DFT results

According to HSE06 with spin-orbit coupling, CaHgSi (F-43m, no. 216) has a HSE06 band gap including spin–orbit coupling of 0.35 eV and an E_inv (HSE06, negative for inverted bands) of 0.35 eV.